DFT results

| Crystal | Symmetry | Method | Result |
|---|---|---|---|
| LaZrP₂ | R3̄m | r²SCAN | imaginary part of the interband dielectric function at 0.5 eV 13; imaginary part of the interband dielectric function at 0.75 eV 8.5; imaginary part of the interband dielectric function at 1 eV 7.2; imaginary part of the interband dielectric function at 1.25 eV 5.8; imaginary part of the interband dielectric function at 1.5 eV 5.1; imaginary part of the interband dielectric function at 2 eV 7.8 |
| LaY₂C₆ | C2/m | r²SCAN | imaginary part of the interband dielectric function at 3 eV 0.90; imaginary part of the interband dielectric function at 5 eV 2.4 |
| CaMg₂Au₄ | I4/mmm | r²SCAN | imaginary part of the interband dielectric function at 0.5 eV 22; imaginary part of the interband dielectric function at 0.75 eV 26; imaginary part of the interband dielectric function at 1 eV 29; imaginary part of the interband dielectric function at 1.25 eV 34; imaginary part of the interband dielectric function at 1.5 eV 28; imaginary part of the interband dielectric function at 2 eV 22 |
| Ca₂Pd₃CuSb₄ | P4̄m2 | r²SCAN | imaginary part of the interband dielectric function at 3 eV 10; imaginary part of the interband dielectric function at 5 eV 7.8 |
| MoPd₃Cu₂ | P4/mmm | r²SCAN | imaginary part of the interband dielectric function at 0.5 eV 69; imaginary part of the interband dielectric function at 0.75 eV 55; imaginary part of the interband dielectric function at 1 eV 54; imaginary part of the interband dielectric function at 1.25 eV 38; imaginary part of the interband dielectric function at 1.5 eV 30; imaginary part of the interband dielectric function at 2 eV 26 |
| TaNb₂Pd₈ | C2/m | r²SCAN | imaginary part of the interband dielectric function at 3 eV 25; imaginary part of the interband dielectric function at 5 eV 9.3 |
| Ca₂MgIr₃Ge₄ | P4̄m2 | r²SCAN | imaginary part of the interband dielectric function at 0.5 eV 79; imaginary part of the interband dielectric function at 0.75 eV 62; imaginary part of the interband dielectric function at 1 eV 40; imaginary part of the interband dielectric function at 1.25 eV 29; imaginary part of the interband dielectric function at 1.5 eV 20; imaginary part of the interband dielectric function at 2 eV 8.8 |
| CaPt₂Zn₅ | Immm | r²SCAN | imaginary part of the interband dielectric function at 0.5 eV 78; imaginary part of the interband dielectric function at 0.75 eV 66; imaginary part of the interband dielectric function at 1 eV 39; imaginary part of the interband dielectric function at 1.25 eV 27; imaginary part of the interband dielectric function at 1.5 eV 22; imaginary part of the interband dielectric function at 2 eV 16 |
| V₆IrAl | Amm2 | r²SCAN | imaginary part of the interband dielectric function at 0.5 eV 77; imaginary part of the interband dielectric function at 0.75 eV 73; imaginary part of the interband dielectric function at 1 eV 70; imaginary part of the interband dielectric function at 1.25 eV 61; imaginary part of the interband dielectric function at 1.5 eV 46; imaginary part of the interband dielectric function at 2 eV 29 |
| Ba₂GaGe₃ | Fmmm | r²SCAN | imaginary part of the interband dielectric function at 0.5 eV 35; imaginary part of the interband dielectric function at 0.75 eV 28; imaginary part of the interband dielectric function at 1 eV 26; imaginary part of the interband dielectric function at 1.25 eV 14; imaginary part of the interband dielectric function at 1.5 eV 8.6; imaginary part of the interband dielectric function at 2 eV 11 |
| La₂MgZn₃In₄ | P4̄m2 | r²SCAN | imaginary part of the interband dielectric function at 3 eV 16; imaginary part of the interband dielectric function at 5 eV 5.6 |
| Ta₅NiRu₆ | Immm | r²SCAN | imaginary part of the interband dielectric function at 0.5 eV 48; imaginary part of the interband dielectric function at 0.75 eV 41; imaginary part of the interband dielectric function at 1 eV 30; imaginary part of the interband dielectric function at 1.25 eV 28; imaginary part of the interband dielectric function at 1.5 eV 27; imaginary part of the interband dielectric function at 2 eV 30 |
| Zr₅Rh₆Zn | Immm | r²SCAN | imaginary part of the interband dielectric function at 3 eV 16; imaginary part of the interband dielectric function at 5 eV 14 |
| Pd₅As | C2/m | r²SCAN | imaginary part of the interband dielectric function at 3 eV 11; imaginary part of the interband dielectric function at 5 eV 6.3 |
| Zn₁₃Ga₃ | Amm2 | r²SCAN | imaginary part of the interband dielectric function at 0.5 eV 65; imaginary part of the interband dielectric function at 0.75 eV 21; imaginary part of the interband dielectric function at 1 eV 10; imaginary part of the interband dielectric function at 1.25 eV 8.5; imaginary part of the interband dielectric function at 1.5 eV 14; imaginary part of the interband dielectric function at 2 eV 20 |
| Sc₆Sn₂C | Fm3̄m | r²SCAN | imaginary part of the interband dielectric function at 3 eV 12; imaginary part of the interband dielectric function at 5 eV 12 |
| Y₄Ni₃Bi₈ | P4̄m2 | r2SCAN+rVV10 | imaginary part of the interband dielectric function at 3 eV 12; imaginary part of the interband dielectric function at 5 eV 8.6 |
| Mg₆Ir₂Cu | P3̄m1 | r²SCAN | imaginary part of the interband dielectric function at 0.5 eV 79; imaginary part of the interband dielectric function at 0.75 eV 64; imaginary part of the interband dielectric function at 1 eV 37; imaginary part of the interband dielectric function at 1.25 eV 20; imaginary part of the interband dielectric function at 1.5 eV 16; imaginary part of the interband dielectric function at 2 eV 14 |
| MgRh₄Zn₈ | I4/mmm | r²SCAN | imaginary part of the interband dielectric function at 0.5 eV 19; imaginary part of the interband dielectric function at 0.75 eV 17; imaginary part of the interband dielectric function at 1 eV 14; imaginary part of the interband dielectric function at 1.25 eV 11; imaginary part of the interband dielectric function at 1.5 eV 10; imaginary part of the interband dielectric function at 2 eV 8.0 |
| La₃AgN₃ | P4/mmm | r²SCAN | imaginary part of the interband dielectric function at 0.5 eV 3.5; imaginary part of the interband dielectric function at 0.75 eV 6.5; imaginary part of the interband dielectric function at 1 eV 9.6; imaginary part of the interband dielectric function at 1.25 eV 7.2; imaginary part of the interband dielectric function at 1.5 eV 3.2; imaginary part of the interband dielectric function at 2 eV 4.0 |
| BaSn₄Bi | Immm | r²SCAN | imaginary part of the interband dielectric function at 0.5 eV 73; imaginary part of the interband dielectric function at 0.75 eV 56; imaginary part of the interband dielectric function at 1 eV 42; imaginary part of the interband dielectric function at 1.25 eV 32; imaginary part of the interband dielectric function at 1.5 eV 24; imaginary part of the interband dielectric function at 2 eV 18 |
| BaPd2GaSn | P4/nmm | r²SCAN | imaginary part of the interband dielectric function at 0.5 eV 68; imaginary part of the interband dielectric function at 0.75 eV 45; imaginary part of the interband dielectric function at 1 eV 40; imaginary part of the interband dielectric function at 1.25 eV 30; imaginary part of the interband dielectric function at 1.5 eV 24; imaginary part of the interband dielectric function at 2 eV 13 |
| La₃Ni₄Sb₄ | Immm | r²SCAN | imaginary part of the interband dielectric function at 3 eV 9.8; imaginary part of the interband dielectric function at 5 eV 10 |
| ordered Nb₃Sn₀.₇₅Ge₀.₂₅ | Pmmm | r²SCAN | imaginary part of the interband dielectric function at 0.5 eV 85; imaginary part of the interband dielectric function at 0.75 eV 53; imaginary part of the interband dielectric function at 1 eV 36; imaginary part of the interband dielectric function at 1.25 eV 38; imaginary part of the interband dielectric function at 1.5 eV 35; imaginary part of the interband dielectric function at 2 eV 25 |
| CoIr₃ | R3̄m | r²SCAN | imaginary part of the interband dielectric function at 3 eV 19; imaginary part of the interband dielectric function at 5 eV 7.0 |
| Ba3Ag9In2 | Immm | r²SCAN | imaginary part of the interband dielectric function at 3 eV 5.0; imaginary part of the interband dielectric function at 5 eV 4.0 |
| CaPd3Si2 | Imma | r²SCAN | imaginary part of the interband dielectric function at 3 eV 7.5; imaginary part of the interband dielectric function at 5 eV 7.2 |
| ScZnAl2 | Cmcm | r²SCAN | imaginary part of the interband dielectric function at 3 eV 18; imaginary part of the interband dielectric function at 5 eV 11 |
| YPtGa | Pnma | r²SCAN | imaginary part of the interband dielectric function at 3 eV 9.9; imaginary part of the interband dielectric function at 5 eV 7.3 |
| Ba₂Zn₄SnSi₃ | P4mm | r²SCAN | imaginary part of the interband dielectric function at 3 eV 19; imaginary part of the interband dielectric function at 5 eV 6.3 |
| RhAl₇ | Fm3̄m | r²SCAN | imaginary part of the interband dielectric function at 3 eV 14; imaginary part of the interband dielectric function at 5 eV 7.5 |
| Sc₂Zn₂Ga | P4/mbm | r²SCAN | imaginary part of the interband dielectric function at 3 eV 9.9; imaginary part of the interband dielectric function at 5 eV 9.3 |